Computed values

orthorhombic antiperovskite Ca3AsN was studied in G0W0 from r2SCAN (with r2SCAN's spin-orbit coupling added), where its calculated spin-orbit-corrected G0W0 minimum direct gap equals 2.07 eV and its calculated minimum direct gap minus fundamental gap from G0W0 with spin-orbit coupling equals 0.00 eV.